First-principles data

TlGaF6 (R-3, No. 148)
functional: GGA-PBEsol
conventional cell volume (hexagonal axes, 24 atoms): 327.9 Å³

Ca2TiZrO6 (P4/mmm)
functional: SevenNet-0 (machine-learned potential)
volume of the conventional unit cell (10 atoms): 130.8 Å³

LaPtPO (C2/m, No. 12)
functional: r2SCAN+rVV10
volume of the unit cell (Z = 16): 1116 Å³

Cs4AuAgAs2 (C2/m)
functional: AM05
conventional cell volume: 582.8 Å³
number of formula units Z: 2

YNiCuSn (F-43m, No. 216)
functional: r²SCAN
cell volume V (Z = 4): 275.8 Å³

ZnIn2S4 (P21/m)
functional: r2SCAN+rVV10
unit-cell volume: 320.0 Å³
number of atoms in the cell: 14

pyrochlore Lu2Ti2O7
functional: GGA-PBEsol
unit cell volume: 975.6 Å³
number of formula units Z: 8

La2CuAuZn4SnGe (Amm2, No. 38)
functional: r2SCAN+D3(BJ)
cell volume: 399.5 Å³
number of formula units Z: 2